Simulation summary

Within r2SCAN meta-GGA, LiMgPb2 (space group P4/mmm) is found to have a calculated E_gap of 0.00 eV.